Formula  Space group  System  Method  Remark  Result
RuLaCa$_2$O$_6$  P2$_1$/c, No. 14  -  DFT-r2SCAN  -  2p orbital population per O atom (occupied states) 5.0; occupied O 2p band center relative to the valence band maximum -2.34 eV
SnHgCu$_2$Se$_3$S  Cm, No. 8  electrons as charge carriers  HSE06+SOC  -  thermopower at 600 K for a doping level of 1e+18 cm⁻³ -257 uV/K; thermopower at 600 K for a doping level of 1e+19 cm⁻³ -115 uV/K
Ir$_2$Rh$_3$Sr$_2$B$_4$  Fmmm, No. 69  -  DFT-r2SCAN  -  magnitude of the B quadrupole coupling constant 0.876 MHz; frequency of the uppermost B NQR line 0.459 MHz
RuNi$_2$CaO$_6$  R3, No. 146  Ru-site In (InRu), site fraction 1/4  BEEF-vdW  doubtful  DOS near E$_F$ (about ±0.4 eV) 0.459 states/eV per atom; spin polarisation near the Fermi level -11.38 %; net magnetic moment of the simulation cell (spin only) 11.55 μB; largest local spin magnetic moment μ$_{spin}$ 1.527 μB
CsGeIBr$_2$  P4/mmm, No. 123  -  r2SCAN+rVV10  -  electron effective mass m$_n$* (density of states) 0.32 m_0; electron effective density of states (Nc) at 300 K 4.6e+18 cm^-3; ΔE to next CB 0.15 eV; m$_h$* 0.055 m_0; effective hole mass for density of states calculations 0.052 m_0; effective density of states in the valence band at 300 K 3e+17 cm^-3
BaCaRh4  F-43m  -  DFT-r2SCAN  metallic, and in good metals electrons carry most of the heat  Pugh's ductility index (B/G) 3.54; speed of sound (longitudinal) 4.32 km/s; transverse sound velocity 1.96 km/s; average sound speed v$_{avg}$ 2.21 km/s; characteristic Debye temperature Θ 247 K; minimum lattice contribution to the thermal conductivity 0.64 W m⁻¹ K⁻¹
I4/mmm Ba2ZnN2(001) on I-42m Cu2CdGeSe4(001)  -  -  r2SCAN+rVV10  -  work of separation per unit area 1.11 J m-2; shortest nearest-neighbour distance across the interface 1.89 Å; dipole-induced potential shift at the interface -2.51 eV
Ag$_2$Ba$_2$AsP  P$\bar{6}$m2, No. 187  at T = 300 K  r2SCAN+rVV10  -  phonon thermal conductivity (κ$_{ph}$) 3.1 W m⁻¹ K⁻¹; lattice thermal conductivity without isotope scattering 3.1 W m⁻¹ K⁻¹; lattice thermal conductivity κ$_L$ for 100 nm grains 2.3 W m⁻¹ K⁻¹; lattice component of thermal diffusivity 2.0 mm²/s; constant-volume heat capacity 1.51 MJ/(m³ K); heat-capacity-weighted anharmonic linewidth (% of frequency) 1.6
Na₃PuS₄  P2/c, No. 13  -  DFT-r2SCAN  -  magnitude of the Pu spin magnetic moment with spin-orbit coupling 3.25 μB; magnitude of the S spin magnetic moment with spin-orbit coupling 0.13 μB; total spin magnetic moment with spin-orbit coupling 2.87 μB per formula unit
IrTlBr$_6$  C2/m, No. 12  -  r2SCAN+rVV10  -  effective mass of electrons 1.90 m_0
RbKUF6  P-31c  -  r2SCAN+U  -  magnitude of the U spin magnetic moment with spin-orbit coupling 1.56 μB; total spin magnetic moment with spin-orbit coupling 1.89 μB per formula unit
Ga$_5$Ni$_2$RhRu$_2$  R$\bar{3}$m, No. 166  uniaxially strained by +1% along [0001], zero transverse strain  DFT-r2SCAN  -  mean nearest-neighbor separation 2.528 Å; shortest Ga–neighbor distance in the first coordination shell 2.500 Å; d$_{max}$ from Ga to its first coordination shell 3.004 Å
AgInF4  P21/c  -  DFT-r2SCAN  -  4d orbital population per Ag atom (occupied states) 9.9; occupied Ag 4d band center relative to the valence band maximum -1.12 eV; 5s orbital population per In atom (occupied states) 0.4; occupied In 5s band center relative to the valence band maximum -7.16 eV; 5p orbital population per In atom (occupied states) 0.5; occupied In 5p band center relative to the valence band maximum -5.51 eV
In$_4$Ir$_4$Gd$_{16}$O  F$\bar{4}$3m, No. 216  -  DFT-r2SCAN  -  net magnetization 0.28 T; electron spin polarisation at ε$_F$ 3 %
CuYCaSi$_3$  Fmmm, No. 69  -  DFT-r2SCAN  -  mean atomic volume 19 Å^3/atom
C$_{19}$H$_{16}$N$_2$O$_4$  P1, No. 1  -  r2SCAN+rVV10  -  2p orbital population per C atom (occupied states) 2.7; occupied C 2p band center relative to the valence band maximum -5.24 eV; 1s orbital population per H atom (occupied states) 0.6; occupied H 1s band center relative to the valence band maximum -6.44 eV; 2p orbital population per O atom (occupied states) 4.7; occupied O 2p band center relative to the valence band maximum -4.58 eV